Computed values

- Cs2Sb2STe2Se (P1): AM05 cell volume V (8 atoms) 349.9 Å³
- scandium aluminum nitride Sc₃AlN₄ (Pmmm, No. 47): PET-MAD-S 1.6 (machine-learned potential) unit cell volume 84.75 Å³, number of formula units Z 1
- indium gallium aluminum selenide In₂GaAlSe₆ (P6̄m2, No. 187): PBE+D3(BJ) unit cell volume 249.8 Å³, number of formula units Z 1
- LiZrPtIn (F-43m): PET-OMat-S (machine-learned potential) unit cell volume 280.0 Å³, number of formula units Z 4
- GaAlP2 (R3m): DFT (PBE) conventional cell volume (hexagonal axes, 48 atoms) 1001 Å³
- hcp Re: vdW-DF2 unit-cell volume (2 atoms) 31.88 Å³
- MgNbC₂O₅ (P1̄, No. 2): r2SCAN+rVV10 cell volume V 238.9 Å³, number of atoms in the cell 18, volume per atom 13.27 Å³
- barium strontium rhodium germanide BaSrRhGe (R3m, No. 160): PET-MAD-S 1.6 (machine-learned potential) conventional cell volume (hexagonal axes) 412.2 Å³, number of formula units Z 3, volume per atom 34.35 Å³
- AsAl₃B₂N₆ (P3m1, No. 156): DFT (PBE) unit-cell volume (Z = 1) 115.6 Å³
- Hf₂Fe₂Ir₂TlGa (P4̄m2, No. 115): DFT (r2SCAN) cell volume V 246.6 Å³, number of formula units Z 2, volume per atom 15.41 Å³
- BaPd4O8 (R-3m): DFT (r2SCAN) cell volume (hexagonal axes, 39 atoms) 625.8 Å³
- Hg₃TeSe₂ (Cmc2₁, No. 36): hybrid DFT (HSE06) cell volume (Z = 4) 755.6 Å³, volume per atom 31.48 Å³
- Ca₄BiSbO (I4mm, No. 107): SevenNet-0+D3(BJ) (machine-learned potential) volume of the unit cell (Z = 2) 353.8 Å³
- Cs₂H₂FCl₃ (Fmm2, No. 42): AM05 cell volume V 932.6 Å³, number of atoms in the cell 32
- strontium magnesium tungsten oxide Sr₂MgWO₆ (P4/mcc, No. 124): PET-MAD-S 1.6 (machine-learned potential) volume of the conventional unit cell (Z = 2) 250.1 Å³
- BaZnAl (P-6m2): DFT (r2SCAN) unit-cell volume 89.88 Å³, number of atoms in the cell 3
- titanium ruthenium silicide TiRu₄Si₃ (Pmmm, No. 47): mBEEF volume of the conventional unit cell (Z = 1) 100.8 Å³, volume per atom 12.60 Å³
- magnesium cadmium zinc nitride Mg₄CdZnN₄ (I2₁2₁2₁, No. 24): DFT (r2SCAN) unit-cell volume 1012 Å³, number of atoms in the cell 80
- Hf₃Pb intermetallic (Pm3̄m, No. 221): DFT (r2SCAN) unit-cell volume (Z = 1) 88.50 Å³
- WMoSe₂Te₂ (Cm, No. 8): rev-vdW-DF2 volume of the conventional unit cell 553.5 Å³, number of formula units Z 4
- lanthanum iridium boride La₂Ir₅B₄ (Fmmm, No. 69): DFT (r2SCAN) cell volume V (44 atoms) 637.1 Å³, volume per atom 14.48 Å³
- NiN₆H₁₂O₄ (C2/m, No. 12): r2SCAN+rVV10 conventional cell volume 359.9 Å³, number of formula units Z 2
- tungsten silicide WSi₂ (P6/mmm, No. 191): DFT (PBEsol) unit cell volume 41.23 Å³, number of formula units Z 1
- BaInCuS3 (Cmcm): DFT-LDA unit cell volume 502.9 Å³, number of formula units Z 4, volume per atom 20.96 Å³
- rubidium thallium magnesium bromide Rb₃Tl₃MgBr₈ (R3̄m, No. 166): r2SCAN+rVV10 unit cell volume (hexagonal axes) 1749 Å³, number of atoms in the cell 45
- palladium platinum telluride PdPtTe₃ (R3̄m, No. 166): r2SCAN+rVV10 volume of the unit cell (hexagonal axes) 714.3 Å³, number of formula units Z 6
- SrCuSi (P213): DFT (r2SCAN) conventional cell volume 265.0 Å³, number of atoms in the cell 12
- rhodium antimonide Rh₂Sb (Fm3̄m, No. 225): hybrid DFT (HSE06) cell volume V (12 atoms) 211.5 Å³
- moncheite (PtTe₂): DFT (PBEsol) unit cell volume 72.75 Å³, number of formula units Z 1
- zinc tin nitride ZnSnN₂ (P6̄m2, No. 187): PBE+D3(BJ) unit cell volume 59.14 Å³, number of atoms in the cell 4
- BaMn₂Bi₂ intermetallic (I4/mmm, No. 139): hybrid DFT (HSE06) cell volume V (Z = 2) 307.4 Å³, volume per atom 30.74 Å³
- calcium tin selenide CaSn₃Se₄ (Cmmm, No. 65): CAM-B3LYP unit cell volume 450.7 Å³, number of formula units Z 2